Simulation summary

Na2Cd3Si3O10 [C2/c]
functional: r²SCAN
unit cell volume: 925.2 Å³
number of formula units Z: 4

Ho16Ga31Sb [Cm]
functional: HSE
cell volume (96 atoms): 1998 Å³

Mg2Ge5ZnO8 [P4mm]
functional: rev-vdW-DF2
cell volume (Z = 1): 227.3 Å³

Sr2Pd4ZnAs3 [P-4m2]
functional: r²SCAN
unit cell volume: 196.8 Å³
number of atoms in the cell: 10

B6AlSb7 [Cm]
functional: PET-OMat-S (machine-learned potential)
volume of the conventional unit cell (28 atoms): 555.2 Å³

SnSTe [I212121]
functional: DFT-LDA
remark: doubtful: it relaxed to a cell whose proportions differ from the given one's by over 8%
unit cell volume (Z = 4): 364.5 Å³

Co2Ge2Si [P-3m1]
functional: r2SCAN-L
unit cell volume: 65.41 Å³
number of atoms in the cell: 5

NaSrAs [P-62m]
functional: r²SCAN
cell volume V (9 atoms): 243.5 Å³

Ti13Fe3 [Amm2]
functional: GGA-PBEsol
unit cell volume: 478.0 Å³
number of atoms in the cell: 32

AlB2-type LuB2
functional: rVV10
unit cell volume (3 atoms): 33.81 Å³
volume per atom: 11.27 Å³

TeSe5 [P1]
functional: PBE+D3(BJ)
conventional cell volume (6 atoms): 154.0 Å³

Nb4InC2 [Cmcm]
functional: r²SCAN
volume of the unit cell (Z = 4): 417.5 Å³
volume per atom: 14.91 Å³